Task: estimate the PET-OMAD-S (machine-learned potential) result for NbW (I41/amd).
Answer: volume of the unit cell (8 atoms) 132.0 Å³

Q: What does PET-MAD-S 1.6+D3(BJ) (machine-learned potential) give for HgAlSCl (P3m1)?
A: The volume of the unit cell (4 atoms) is 102.9 Å³.

Q: What does SCAN give for NbLi (Pm-3m)?
A: The volume of the unit cell (2 atoms) is 30.48 Å³ and the volume per atom is 15.24 Å³.

Task: estimate the HSEsol result for AgCuS (Cmcm).
Answer: volume of the unit cell (Z = 4) 217.3 Å³

Task: estimate the r²SCAN+D3(BJ) result for BeCu2GeTe4 (I-4).
Answer: volume of the unit cell 402.0 Å³ and number of atoms in the cell 16

Q: What does DFT-PBE give for zinc-blende InP (F-43m)?
A: The volume of the unit cell (8 atoms) is 213.5 Å³.

Task: estimate the r²SCAN+rVV10, at 300 K with vibrations result for zinc-blende InAs (F-43m).
Answer: volume of the unit cell 226.3 Å³ and number of atoms in the cell 8

Q: What does DFT (LDA) give for In4Sn2SeS (I-4)?
A: The volume of the unit cell is 497.1 Å³ and the number of atoms in the cell is 16.